Computed values

Task: estimate the r2SCAN+rVV10 result for VSe2 (vanadium selenide) (R-3m).
Answer: mean Bader charge on vanadium atoms 1.40 e and mean Bader charge on selenium atoms -0.70 e

Task: estimate the r2SCAN+U+rVV10 result for Pb2WF8 (lead tungsten fluoride) (P-1).
Answer: mean Bader charge on lead atoms 1.63 e, mean Bader charge on tungsten atoms 2.75 e and mean Bader charge on fluorine atoms -0.75 e

Task: estimate the r²SCAN result for Ni2Rh2Ir (R-3m).
Answer: mean Bader charge on nickel atoms 0.09 e, mean Bader charge on rhodium atoms -0.06 e and mean Bader charge on iridium atoms -0.07 e

Task: estimate the r²SCAN result for Ca8Sb4H2O (I4/mmm).
Answer: mean Bader charge on calcium atoms 1.42 e, mean Bader charge on antimony atoms -2.05 e, mean Bader charge on oxygen atoms -1.55 e and mean Bader charge on hydrogen atoms -0.80 e

Task: estimate the r2SCAN+rVV10 result for RbPuGeTe3 (P21/m).
Answer: mean Bader charge on rubidium atoms 0.79 e, mean Bader charge on plutonium atoms 1.58 e, mean Bader charge on germanium atoms 0.32 e and mean Bader charge on tellurium atoms -0.90 e

Task: estimate the r²SCAN result for the Pd-Cu-Au compound Pd5Cu2Au5 (C2/m).
Answer: mean Bader charge on palladium atoms 0.01 e, mean Bader charge on copper atoms 0.37 e and mean Bader charge on gold atoms -0.16 e

Task: estimate the r²SCAN result for RaTcH9 (radium technetium hydride) (P63/mmc).
Answer: mean Bader charge on radium atoms 1.62 e, mean Bader charge on technetium atoms 1.03 e and mean Bader charge on hydrogen atoms -0.29 e

Q: What does r²SCAN give for the Sr-Sc-Rh-Sn compound Sr2ScRh4Sn3 (P-4m2)?
A: The mean Bader charge on strontium atoms is 1.39 e, the mean Bader charge on scandium atoms is 1.49 e, the mean Bader charge on rhodium atoms is -1.12 e and the mean Bader charge on tin atoms is 0.06 e.

Task: estimate the r²SCAN result for Ba2ZnAl4Si3 (barium zinc aluminum silicide) (P-4m2).
Answer: mean Bader charge on barium atoms 1.18 e, mean Bader charge on zinc atoms -0.88 e, mean Bader charge on aluminum atoms 1.18 e and mean Bader charge on silicon atoms -2.07 e

Task: estimate the r2SCAN+rVV10 result for C8H11N5 (P-1).
Answer: mean Bader charge on carbon atoms 0.27 e and mean Bader charge on nitrogen atoms -0.70 e

Q: What does r²SCAN give for Na2MgTeS4 (Imma)?
A: The mean Bader charge on sodium atoms is 0.86 e, the mean Bader charge on magnesium atoms is 1.71 e, the mean Bader charge on tellurium atoms is 1.31 e and the mean Bader charge on sulfur atoms is -1.18 e.

Q: What does r²SCAN give for the Y-Sc-Pd-Ga compound YScPd4Ga2 (P-6m2)?
A: The mean Bader charge on yttrium atoms is 1.77 e, the mean Bader charge on scandium atoms is 1.67 e, the mean Bader charge on palladium atoms is -0.99 e and the mean Bader charge on gallium atoms is 0.26 e.

Q: What does r²SCAN give for ZnSnF6 (zinc tin fluoride) (Fm-3m)?
A: The mean Bader charge on zinc atoms is 1.60 e, the mean Bader charge on tin atoms is 2.89 e and the mean Bader charge on fluorine atoms is -0.75 e.

Task: estimate the r2SCAN+U result for ZnCrSiO5 (P-1).
Answer: mean Bader charge on zinc atoms 1.41 e, mean Bader charge on chromium atoms 2.15 e, mean Bader charge on silicon atoms 3.31 e and mean Bader charge on oxygen atoms -1.38 e

Task: estimate the r2SCAN+U result for Ca2ScWO6 (calcium scandium tungsten oxide) (P21/c).
Answer: mean Bader charge on calcium atoms 1.60 e, mean Bader charge on scandium atoms 2.09 e, mean Bader charge on tungsten atoms 2.86 e and mean Bader charge on oxygen atoms -1.36 e

Task: estimate the r²SCAN result for the Ta-Pd-Ga compound TaPd12Ga3 (P4/mmm).
Answer: mean Bader charge on tantalum atoms 1.67 e, mean Bader charge on palladium atoms -0.31 e and mean Bader charge on gallium atoms 0.67 e

Task: estimate the r²SCAN result for the Sc-Fe-Al compound Sc2FeAl8 (P4/mmm).
Answer: mean Bader charge on scandium atoms 1.30 e, mean Bader charge on iron atoms -3.87 e and mean Bader charge on aluminum atoms 0.16 e

Q: What does r²SCAN give for AgAu3Zn5 (P63/mcm)?
A: The mean Bader charge on silver atoms is -0.03 e, the mean Bader charge on gold atoms is -0.82 e and the mean Bader charge on zinc atoms is 0.50 e.

Task: estimate the r²SCAN result for Y6AtO12 (R-3).
Answer: mean Bader charge on yttrium atoms 2.24 e, mean Bader charge on astatine atoms 2.97 e and mean Bader charge on oxygen atoms -1.37 e

Q: What does r²SCAN give for the Zr-Zn-Ga compound Zr6ZnGa5 (Immm)?
A: The mean Bader charge on zirconium atoms is 1.00 e, the mean Bader charge on zinc atoms is -0.80 e and the mean Bader charge on gallium atoms is -1.04 e.

Q: What does r2SCAN+rVV10 give for Li2BaSb2 (lithium barium antimonide) (I4/mmm)?
A: The mean Bader charge on lithium atoms is 0.86 e, the mean Bader charge on barium atoms is 1.31 e and the mean Bader charge on antimony atoms is -1.51 e.

Q: What does r2SCAN+rVV10 give for RbNa2YI6 (rubidium sodium yttrium iodide) (C2)?
A: The mean Bader charge on rubidium atoms is 0.81 e, the mean Bader charge on sodium atoms is 0.87 e, the mean Bader charge on yttrium atoms is 1.99 e and the mean Bader charge on iodine atoms is -0.76 e.

Task: estimate the r²SCAN result for Hf4SnSb7 (hafnium tin antimonide) (Pm).
Answer: mean Bader charge on hafnium atoms 1.48 e, mean Bader charge on tin atoms -0.35 e and mean Bader charge on antimony atoms -0.80 e

Task: estimate the r2SCAN+rVV10 result for ordered NaI0.8Cl0.2 (I4/mmm).
Answer: mean Bader charge on sodium atoms 0.87 e, mean Bader charge on iodine atoms -0.86 e and mean Bader charge on chlorine atoms -0.91 e